DFT results

orthorhombic Ba2AuZn3 (Fmmm, #69); r2SCAN meta-GGA; shear modulus G 10.3 GPa; Young's modulus 28.4 GPa; Poisson coefficient 0.37; density 6.59 g/cm³; bulk modulus 36.2 GPa; AU 0.38
TaVB4 (P6/mmm); r2SCAN meta-GGA; shear modulus G 226 GPa; Young's modulus 533 GPa; Poisson coefficient 0.18; density 8.97 g/cm³; bulk modulus 269 GPa; AU 0.38
tetragonal Pd5BiAs (P4/mmm, #123); r2SCAN meta-GGA; shear modulus G 25 GPa; Young's modulus 71 GPa
Sc6In2ON (Fm-3m); r2SCAN meta-GGA; shear modulus G 80.1 GPa; Young's modulus 193 GPa; Poisson coefficient 0.20; density 5.00 g/cm³; bulk modulus 108 GPa; AU 0.02
orthorhombic Sr2Al2O5 (Ima2, #46); r2SCAN meta-GGA; shear modulus G 64 GPa; Young's modulus 166 GPa
trigonal SrCa2Sc6O12 (P-3, #147); r2SCAN meta-GGA; shear modulus G 85.9 GPa; Young's modulus 218 GPa; Poisson coefficient 0.27; density 4.11 g/cm³; bulk modulus 158 GPa; AU 0.12
CoVAsO6 (P-31c); r2SCAN+U; shear modulus G 70.7 GPa; Young's modulus 185 GPa; Poisson coefficient 0.31; density 5.17 g/cm³; bulk modulus 148 GPa; AU 0.55
tetragonal Mg3NiAu4 (P4/mmm, #123); r2SCAN meta-GGA; shear modulus G 29.8 GPa; Young's modulus 81.9 GPa; Poisson coefficient 0.37; density 11.6 g/cm³; bulk modulus 107 GPa; AU 6.9